At the r²SCAN level, cubic Tl₂CaPbBr₆ (Fm3̄m, #225) shows a hole effective mass m_h* harmonically averaged over directions of 1.042 m0.